Q: What does r²SCAN+SOC give for electrons in rhombohedral BaBiO3 (space group R-3) (remark: The undoped crystal's own electrons and holes change the coefficient by 10 μV/K or more up to 10¹⁸ per cm³ at 300 K, up to 10¹⁹ at 600 K and up to 10²⁰ at 900 K, and the second set's often at heavier doping and lower temperature too. Those values hang on the gap, and on giving electrons and holes the same relaxation time. r2SCAN usually makes a gap too narrow. HSE06 gives these bands a gap of 0.67 eV)?
A: The maximum PF/τ at 300 K is 7.1 ×10¹⁰ W/(m K² s), the maximum PF/τ at 600 K is 21 ×10¹⁰ W/(m K² s) and the maximum PF/τ at 900 K is 40 ×10¹⁰ W/(m K² s).

Task: estimate the HSE06+SOC result for electrons in MgZnSnF6 (space group P312).
Answer: peak τ-scaled power factor σS²/τ at 300 K under the constraint abs(S) ≥ 100 μV K⁻¹ 3.2 ×10¹⁰ W/(m K² s) and peak τ-scaled power factor σS²/τ at 600 K under the constraint abs(S) ≥ 100 μV K⁻¹ 20 ×10¹⁰ W/(m K² s)

Q: What does r²SCAN+SOC give for electrons in AgPt2S4 (space group P2/m) (remark: The undoped crystal's own electrons and holes change the coefficient by 10 μV/K or more up to 10¹⁸ per cm³ at 600 K and up to 10¹⁹ at 900 K, and the second set's often at heavier doping and lower temperature too. Those values hang on the gap, and on giving electrons and holes the same relaxation time. r2SCAN usually makes a gap too narrow. HSE06 gives these bands a gap of 1.12 eV)?
A: The peak τ-scaled power factor σS²/τ at 300 K under the constraint abs(S) ≥ 100 μV K⁻¹ is 7.1 ×10¹⁰ W/(m K² s).

Task: estimate the r²SCAN+SOC result for CB electrons in I1 O3 Tl1 (space group No. 160).
Answer: maximum PF/τ at 300 K 2.8 ×10¹⁰ W/(m K² s), maximum PF/τ at 600 K 10 ×10¹⁰ W/(m K² s) and maximum PF/τ at 900 K 23 ×10¹⁰ W/(m K² s)